Computed values

tetragonal VCu2Ge (space group P4/mmm) by r2SCAN -> total magnetic moment 0.00 μB/formula unit
orthorhombic CrO2 (space group Pnma) by r²SCAN+U -> total magnetic moment 2.00 μB/formula unit
tetragonal Nb2RaO3 (space group I4/mmm) by r2SCAN -> total magnetic moment 0.00 μB/formula unit
monoclinic GeSi (space group P2_1) by r2SCAN -> total magnetic moment 0.00 μB/formula unit
orthorhombic CdFe2Tm6 (space group Immm) by r2SCAN (remark: 4f moments left out) -> total magnetic moment 2.26 μB/formula unit
monoclinic TiBeNaCl7 (space group C2/m) by r²SCAN+U -> total magnetic moment 0.00 μB/formula unit
orthorhombic CrFe2S4 (space group Imma) by r2SCAN -> total magnetic moment 2.50 μB/formula unit
triclinic MnCu6La4S10 (space group P-1) by HSE06 (remark: in its own antiferromagnetic order) -> total magnetic moment 0.00 μB/formula unit
MnGe7SeTe7 (space group Cm) by PBEsol (remark: another spin order may be lower) -> total magnetic moment 5.00 μB/formula unit
tetragonal Pd2CoCr (space group P4/mmm) by WC (remark: another spin order may be lower) -> total magnetic moment 4.87 μB/formula unit
rhombohedral Ga2SrN2 (space group R-3m) by r2SCAN -> total magnetic moment 0.00 μB/formula unit
rhombohedral MnNi4O5 (space group R-3m) by r²SCAN+U -> total magnetic moment 0.00 μB/formula unit
ZnGa2GeAs4 (space group I-42m) by r²SCAN+rVV10 -> total magnetic moment 0.00 μB/formula unit
tetragonal CoThSi3 (space group I4mm) by r2SCAN -> total magnetic moment 0.00 μB/formula unit
rhombohedral La2H5 (space group R-3m) by r²SCAN+rVV10 -> total magnetic moment 0.00 μB/formula unit
orthorhombic NiMn3Si2O8 (space group Imma) by r2SCAN (remark: another spin order may be lower) -> total magnetic moment 3.00 μB/formula unit
tetragonal NiCoPt6Fe4 (space group P4/mmm) by PBEsol (remark: another spin order may be lower) -> total magnetic moment 15.81 μB/formula unit
tetragonal ReVB2 (space group I4_1md) by r2SCAN -> total magnetic moment 0.00 μB/formula unit
orthorhombic Ag3AsS4 (space group Pmn2_1) by HSE06 -> total magnetic moment 0.00 μB/formula unit
rhombohedral TaCO4 (space group R-3m) by r²SCAN+rVV10 -> total magnetic moment 0.00 μB/formula unit
monoclinic Eu3B2O6 (space group C2/c) by r2SCAN -> total magnetic moment 21.00 μB/formula unit
Gd8Sc8W7TeO48 (space group P1) by r2SCAN (remark: the magnetic order is undecided) -> total magnetic moment 0.00 μB/formula unit
tetragonal FeWMg2 (space group P4/nmm) by r2SCAN (remark: the magnetic order is undecided) -> total magnetic moment 2.6 μB/formula unit
monoclinic TeO2 (space group P2_1/c) by rev-vdW-DF2 -> total magnetic moment 0.00 μB/formula unit
CsSbF6 (space group R-3) by r2SCAN -> total magnetic moment 0.00 μB/formula unit
orthorhombic BiSm2 (space group Pnma) by r2SCAN (remark: 4f moments left out) -> total magnetic moment 1.08 μB/formula unit
cubic Bi12Pd4Eu (space group Im-3) by PBE+U (remark: another spin order may be lower) -> total magnetic moment 7.11 μB/formula unit
tetragonal AlGaCaSe4 (space group P4/nbm) by r2SCAN -> total magnetic moment 0.00 μB/formula unit
monoclinic ZrScSi2 (space group P2_1/m) by r2SCAN -> total magnetic moment 0.00 μB/formula unit
LiMg2TcN4 (space group Pnma) by r2SCAN -> total magnetic moment 0.00 μB/formula unit
orthorhombic InLiK2P2 (space group Ibam) by r²SCAN+rVV10 -> total magnetic moment 0.00 μB/formula unit
orthorhombic NiMo2B4 (space group Immm) by r2SCAN (remark: the magnetic order is undecided) -> total magnetic moment 0.97 μB/formula unit